Calculated properties

Within r2SCAN meta-GGA, CuMg2Ta2O8 (C2/c) is found to have a conduction-band effective mass along c of 2.5 m₀, an electron effective mass along [010] of 4.2 m₀ and an electron effective mass perpendicular to the bc plane of 34 m₀.
Within r2SCAN+rVV10, orthorhombic Li2GeBr4 (#43) is found to have an electron effective mass along [010] of 0.41 m₀, an electron m* (∥ a) of 0.72 m₀ and a conduction-band effective mass along c of 1.1 m₀.
FeSn2Te2F2 (P-4m2) was studied in r2SCAN meta-GGA, where its electron eff. mass (ab plane) equals 0.66 m₀ and its conduction-band effective mass along c equals 0.89 m₀.
hexagonal Cr3TeO8 (#186) was studied in r2SCAN+U, where its electron eff. mass (ab plane) equals 4.8 m₀ and its conduction-band effective mass along c equals 14 m₀.
Within r2SCAN+rVV10, K3Mg2Cl6F (I4/mmm) is found to have an electron eff. mass (ab plane) of 0.42 m₀ and a conduction-band effective mass along c of 0.50 m₀.
rhombohedral Sb2Se2S (#166) was studied in r2SCAN+rVV10, where its electron eff. mass (ab plane) equals 0.15 m₀ and its conduction-band effective mass along c equals 0.15 m₀.
hexagonal Ga3AlSe4 (#186) was studied in r2SCAN+rVV10, where its electron eff. mass (ab plane) equals 0.43 m₀ and its conduction-band effective mass along c equals 0.70 m₀.
triclinic K2MoBrCl6 (#1) was studied in r2SCAN+U+rVV10, where its electron effective mass me* at 3° to [10−1] equals 4.0 m₀, its electron effective mass me* at 10° to [111] equals 11 m₀ and its electron effective mass at 20° from the normal to the ac plane equals 20 m₀.